Simulation summary

According to r2SCAN, potassium indium telluride (KInTe₂) (I4̄m2, No. 119) has a unit cell volume (Z = 2) of 294.8 Å³.
According to PBEsol, PtCu (I41/amd) has a unit cell volume (8 atoms) of 107.0 Å³ and a volume per atom of 13.37 Å³.
According to r2SCAN, zirconium tantalum platinum germanide (ZrTa₃Pt₂Ge₄) (Cm, No. 8) has a unit cell volume (20 atoms) of 336.8 Å³.
According to PBE, Ge₃Si (R3m, No. 160) has a conventional cell volume (hexagonal axes) of 274.7 Å³ and a number of formula units Z of 3.